| Compound | Space group | Method | Total spin moment [μB/formula unit] |
|---|---|---|---|
| cubic Ti7ZrN8 | Fm-3m | r2SCAN | 0.00 |